First-principles data

Compound; Symmetry; Theory; Result
TiNi5; F-43m; optB88-vdW; "cell volume V 281.8 Å³; number of formula units Z 4"
Pu2C2Br; C2/c; DFT (r2SCAN); cell volume V (Z = 4) 383.2 Å³
Mg6RhPd5; Cmmm; DFT (r2SCAN); "cell volume V 370.6 Å³; number of atoms in the cell 24"
TaMoW2; Fm-3m; hybrid DFT (HSE06); "cell volume V 257.8 Å³; number of formula units Z 4; volume per atom 16.11 Å³"